{"compound": "AgAuBaGa2", "space_group": "Imm2, orthorhombic", "method": "r²SCAN", "Ba 5d partial density of states at the Fermi level per eV per Ba atom": 0.42, "Ag 4d partial density of states at the Fermi level per eV per Ag atom": 0.059, "Au 5d partial density of states at the Fermi level per eV per Au atom": 0.071, "Ga 4s partial density of states at the Fermi level per eV per Ga atom": 0.050, "Ga 4p partial density of states at the Fermi level per eV per Ga atom": 0.43}
{"compound": "Ni3Ge0.25Fe0.75", "space_group": "Pm-3m, cubic", "system": "random substitutional alloy", "method": "r²SCAN", "mean absolute spin magnetic moment within Ni atomic spheres [μ_B]": 0.70, "mean absolute spin magnetic moment within Fe atomic spheres [μ_B]": 3.21}